Calculated properties

Sc4Sn2C in I4/mmm; r²SCAN; unit cell volume 296.2 Å³; number of formula units Z 2; volume per atom 21.16 Å³
PbGe3Se4 in Pm; r2SCAN+rVV10; unit cell volume (Z = 1) 198.2 Å³; volume per atom 24.77 Å³
MgCN2 in I-42d; LDA; unit cell volume (Z = 8) 423.1 Å³
KZnP in P63/mmc; r²SCAN; unit cell volume 144.4 Å³; number of atoms in the cell 6; volume per atom 24.07 Å³
KLiAu2O4 in Pmmm; HSE06+D3; unit cell volume 116.0 Å³; number of formula units Z 1; volume per atom 14.50 Å³
Mn2CoCuZn4 in Pmmm; PBEsol; unit cell volume (8 atoms) 98.93 Å³; volume per atom 12.37 Å³
SrNiSi3 in I4mm; r²SCAN; unit cell volume 170.3 Å³; number of formula units Z 2
CoCr2Br6 in Pnnm; r2SCAN+U+rVV10; unit cell volume (Z = 2) 467.6 Å³; volume per atom 25.98 Å³
Na2Li2SrP2 in R-3m; WC; unit cell volume (hexagonal axes, Z = 3) 436.8 Å³
WRuB2 in Imm2; r²SCAN; unit cell volume (Z = 2) 85.76 Å³
TiO2 in P3121; MACE-MPA-0 (machine-learned potential); unit cell volume (9 atoms) 177.5 Å³; volume per atom 19.72 Å³
Sc2GeO5 in Cmc21; MACE-MPA-0 (machine-learned potential); unit cell volume (Z = 4) 395.3 Å³; volume per atom 12.35 Å³
NiBr2 in R-3m; rev-vdW-DF2; unit cell volume (hexagonal axes) 209.4 Å³; number of formula units Z 3
AgAl3P2Te2 in P-4m2; r²SCAN; unit cell volume 201.3 Å³; number of atoms in the cell 8; volume per atom 25.16 Å³
Nb2As4O11 in P-1; r²SCAN; unit cell volume 502.5 Å³; number of atoms in the cell 34
NpAs in Fm-3m; SCAN+rVV10; unit cell volume 190.8 Å³; number of formula units Z 4; volume per atom 23.85 Å³
LaY2Si6 in R-3m; LDA; unit cell volume (hexagonal axes) 512.8 Å³; number of atoms in the cell 27
pyrite-type PdS2; PBEsol; unit cell volume 201.1 Å³; number of atoms in the cell 12
Li2In2SiS6 in Cc; PBEsol; unit cell volume (Z = 4) 951.3 Å³
Pb3CdSe3Te in R3m; HSEsol; unit cell volume (hexagonal axes, 24 atoms) 667.4 Å³; volume per atom 27.81 Å³
W4AuSnC2 in P-6m2; PBEsol; unit cell volume 113.2 Å³; number of atoms in the cell 8; volume per atom 14.15 Å³
LaCo2F7 in Cm; r2SCAN+U; unit cell volume (Z = 2) 245.4 Å³
Ba2RuH6 in Fm-3m; HSE06; unit cell volume (Z = 4) 513.9 Å³
SrY2S3 in Immm; PET-OMat-S (machine-learned potential); unit cell volume (12 atoms) 274.8 Å³
AlVO4 in C2/m; r²SCAN; unit cell volume 254.6 Å³; number of formula units Z 4
Cu5NiSb2 in I4/mmm; SG4; unit cell volume (16 atoms) 221.0 Å³
Au3Bi5Sb in P31m; r2SCAN+rVV10; unit cell volume (9 atoms) 246.5 Å³
ScRu3B2 in P6/mmm; r²SCAN; unit cell volume 75.30 Å³; number of atoms in the cell 6
Ni2TaAl in Fm-3m; BLYP; unit cell volume 221.9 Å³; number of atoms in the cell 16
SrRuTeO6 in P312; r²SCAN; unit cell volume 127.7 Å³; number of atoms in the cell 9
Ni5Ir2Al5Si3 in R3m; r²SCAN; unit cell volume (hexagonal axes, Z = 3) 564.8 Å³
Tl2TaCl2Br4 in C2/m; r²SCAN; unit cell volume 543.9 Å³; number of atoms in the cell 18